DFT results

HSE06 hybrid DFT gives wurtzite MgTe a theoretical min. direct gap of 3.306 eV. Measurements on it find a band gap of 3.49 eV (β, wurtzite, direct).